First-principles data

TiV4Mo (Cmmm, orthorhombic) / DFT (r2SCAN) / volume of the unit cell (12 atoms): 170.3 Å³ / volume per atom: 14.19 Å³
InAlPSb (Pmm2, orthorhombic) / DFT (LDA) / conventional cell volume: 104.5 Å³ / number of formula units Z: 1 / volume per atom: 26.11 Å³
LaZn2Al2 (I4/mmm, tetragonal) / DFT-PBEsol / volume of the unit cell: 192.9 Å³ / number of formula units Z: 2
BiTeI (bismuth telluroiodide) (R-3m, rhombohedral) / rev-vdW-DF2 / volume of the unit cell (hexagonal axes): 691.4 Å³ / number of formula units Z: 6 / volume per atom: 38.41 Å³
AgRu7 (P4/mmm, tetragonal) / DFT (r2SCAN) / cell volume V: 112.3 Å³ / number of atoms in the cell: 8 / volume per atom: 14.04 Å³
HfZrAuN (Cmcm) / DFT (r2SCAN) / unit-cell volume (Z = 4): 252.2 Å³ / volume per atom: 15.76 Å³
Mg2VB5 (R-3m) / DFT (r2SCAN) / cell volume V (hexagonal axes): 457.4 Å³ / number of atoms in the cell: 48
TaC (tantalum carbide) (P3m1, trigonal) / PET-MAD-S 1.6 (machine-learned potential) / volume of the unit cell (Z = 5): 139.7 Å³
Ni2AuGe (Fm-3m) / MACE-MPA-0 (machine-learned potential) / cell volume (Z = 4): 216.5 Å³
HfZrSe4 (P21/m, monoclinic) / MACE-MPA-0 (machine-learned potential) (remark: doubtful: it relaxed to a cell whose proportions differ from the given one's by over 8%) / unit cell volume (12 atoms): 375.6 Å³
BeGeAs2 (R3m, rhombohedral) / PET-MAD-S 1.6 (machine-learned potential) / volume of the conventional unit cell (hexagonal axes): 239.8 Å³ / number of formula units Z: 3
TiTa (P21/m, monoclinic) / DFT (r2SCAN) / unit-cell volume: 70.58 Å³ / number of atoms in the cell: 4 / volume per atom: 17.65 Å³
MnSTe (F-43m) / hybrid DFT (HSE06) / conventional cell volume: 893.9 Å³ / number of atoms in the cell: 48 / volume per atom: 18.62 Å³
Y2PtCu (P4/mmm, tetragonal) / N12 / unit cell volume: 82.07 Å³ / number of atoms in the cell: 4 / volume per atom: 20.52 Å³
Sr7Mg4Cd13As16 (P3m1) / r2SCAN+rVV10 / unit cell volume (Z = 1): 996.8 Å³ / volume per atom: 24.92 Å³
RbI2 (P-1) / rev-vdW-DF2 / conventional cell volume: 563.0 Å³ / number of atoms in the cell: 12
CsTmCrO4 (Imm2, orthorhombic) / PBE+U / cell volume (28 atoms): 628.0 Å³
K2PtF4Cl2 (I4/mmm) / PET-MAD-S 1.6 (machine-learned potential) / cell volume V: 342.1 Å³ / number of atoms in the cell: 18 / volume per atom: 19.01 Å³
TaCr2 (Fd-3m) / MACE-MPA-0 (machine-learned potential) / cell volume V (Z = 8): 333.6 Å³
In2O2Te (I4/mmm, tetragonal) / MACE-MPA-0 (machine-learned potential) / cell volume: 179.8 Å³ / number of formula units Z: 2 / volume per atom: 17.98 Å³
ScPt2Si2 (C2/m, monoclinic) / DFT-PBEsol / cell volume (Z = 2): 162.9 Å³
Nd2Fe15Al2 (R-3m, rhombohedral) / DFT-PBE / volume of the conventional unit cell (hexagonal axes): 779.8 Å³ / number of formula units Z: 3
Ba5Rh6O18 (Im-3, cubic) / DFT (r2SCAN) / unit cell volume: 830.6 Å³ / number of formula units Z: 2 / volume per atom: 14.32 Å³
Ba4SrFe5O15 (P4/mmm, tetragonal) / r2SCAN+U / cell volume (25 atoms): 306.0 Å³
KRb3Pd6Te8 (C2, monoclinic) / DFT-PBE / unit-cell volume: 1181 Å³ / number of atoms in the cell: 36
Cd3In (Immm) / PBE+D3(BJ) / unit cell volume: 186.7 Å³ / number of atoms in the cell: 8
Cu4FeS5 (P2) / DFT-PBE / cell volume V: 354.6 Å³ / number of formula units Z: 2 / volume per atom: 17.73 Å³
AuIn (Fm-3m, cubic) / DFT (r2SCAN) / volume of the unit cell: 183.0 Å³ / number of formula units Z: 4
TiPd6In (P4/mmm, tetragonal) / DFT-PBEsol / cell volume (Z = 1): 120.4 Å³ / volume per atom: 15.05 Å³
LaSbO4 (Pbcn) / hybrid DFT (HSE06) / unit-cell volume: 360.5 Å³ / number of formula units Z: 4 / volume per atom: 15.02 Å³
Cs4Ag2TaVS8 (F222) / hybrid DFT (HSE06) / cell volume: 2131 Å³ / number of atoms in the cell: 64
defect chalcopyrite cadmium indium telluride / revPBE / unit cell volume (14 atoms): 547.5 Å³ / volume per atom: 39.11 Å³